Computed values

Q: What does r2SCAN give for Sc8Co2Ag [Imm2]?
A: The largest spin magnetic moment in an atom-centered sphere is 1.05 μ_B and the energy change from the most favourable altermagnetic order to the most favourable competing order is -1.9 meV per magnetic atom.

Task: estimate the r2SCAN+U result for ScCr(BO3)2 [R-3, no. 148].
Answer: total magnetic moment per atom 0.3 μB/atom

Q: What does r2SCAN give for Na3AlV2O8 [P-3m1, no. 164]?
A: The number of 3p electrons per aluminum atom in filled states is 0.6, the DOS-weighted average of E − E_VBM over occupied Al 3p states is -4.28 eV, the number of 3d electrons per vanadium atom in filled states is 3.0, the DOS-weighted average of E − E_VBM over occupied V 3d states is -3.25 eV, the number of 2p electrons per oxygen atom in filled states is 4.9 and the DOS-weighted average of E − E_VBM over occupied O 2p states is -2.21 eV.

Task: estimate the HSE06 result for Fe on Hf's site in amorphous HfSiO4 (remark: this method missed its lab check; a learned potential made the glass; only 3 of 6 sites gave a value).
Answer: standard deviation of the vertical -1 → 0 trap level above the valence band edge, taken over sites 0.05 eV

Q: What does r2SCAN give for Zr3Fe3CuGe2 [P-62m]?
A: The zirconium 4d density of states at the Fermi energy per eV per zirconium atom is 0.46, the iron 3d density of states at the Fermi energy per eV per iron atom is 0.39, the copper 3d density of states at the Fermi energy per eV per copper atom is 0.081, the germanium 4s density of states at the Fermi energy per eV per germanium atom is 0.007 and the germanium 4p density of states at the Fermi energy per eV per germanium atom is 0.12.

Q: What does r2SCAN shifted to the HSE06 gap give for K3CmSi2O7 [P6_3/mmc, no. 194]?
A: The refractive index in the long-wavelength limit is 1.61, the high-frequency dielectric constant ε_∞ is 2.60, the optical constant n at 589 nm is 1.63, the static electronic birefringence is 0.005, the 589 nm birefringence is 0.006 and the V-number is 59.

Q: What does r2SCAN give for Na3PS3 [P213]?
A: The VB1–VB2 splitting is 0.00 eV.

Task: estimate the HSE06 result for GaBi (gallium bismuthide) [Fmmm, no. 69].
Answer: computed VBM–CBM gap 0.0 eV